Simulation summary

BEEF-vdW predicts that FrKCuAuTe₂ in P3m1, #156 has a unit-cell volume of 213.8 Å³ and a number of formula units Z of 1.

DFT-PBEsol gives SnTe2 in I-42d a cell volume V (12 atoms) of 430.9 Å³.

DFT-PBE gives Mo2SbP in P-6m2 a volume of the unit cell of 68.04 Å³, a number of formula units Z of 1 and a volume per atom of 17.01 Å³.

DFT-r2SCAN gives Mg₄Rh₃Au in I4/mmm, #139 a conventional cell volume (16 atoms) of 243.5 Å³.

optB88-vdW gives FeRh₂S₄ in Fd3̄m, #227 a conventional cell volume of 918.8 Å³, a number of formula units Z of 8 and a volume per atom of 16.41 Å³.

PET-MAD-S 1.6 (machine-learned potential) predicts that K₆SiTe in Pmmm, #47 has a unit cell volume of 449.8 Å³, a number of formula units Z of 1 and a volume per atom of 56.22 Å³.

DFT-PBE predicts that Cu4O3 in I41/amd has a volume of the unit cell of 346.1 Å³ and a number of atoms in the cell of 28.

r²SCAN+rVV10 gives Na₃YU₂Te₆ in C2/m, #12 a unit-cell volume (Z = 2) of 776.4 Å³.

DFT-r2SCAN gives Cs₂PdS₂ in Cmc2₁, #36 a conventional cell volume of 606.0 Å³, a number of formula units Z of 4 and a volume per atom of 30.30 Å³.

mBEEF predicts that ordered K₂Se₀.₅Te₀.₅ in R3̄m, #166 has a unit cell volume (hexagonal axes, 18 atoms) of 757.3 Å³ and a volume per atom of 42.07 Å³.

DFT-r2SCAN gives MoNi2Si2 in C2/c a unit cell volume of 489.6 Å³ and a number of formula units Z of 8.

DFT-r2SCAN gives Ag2Al13 in P-1 a unit-cell volume (15 atoms) of 243.0 Å³.

DFT (LDA) gives Sb₃As in R3̄m, #166 a volume of the unit cell (hexagonal axes) of 661.8 Å³ and a number of atoms in the cell of 24.

DFT-PBEsol predicts that bcc In has a unit cell volume of 51.67 Å³, a number of atoms in the cell of 2 and a volume per atom of 25.84 Å³.

r²SCAN+rVV10 gives TlAuBr4 in C2/m a cell volume V of 379.7 Å³, a number of atoms in the cell of 12 and a volume per atom of 31.64 Å³.

MACE-MPA-0+D3(BJ) (machine-learned potential) predicts that C₃H₅NS₂ in P1̄, #2 has a volume of the unit cell of 251.9 Å³, a number of atoms in the cell of 22 and a volume per atom of 11.45 Å³.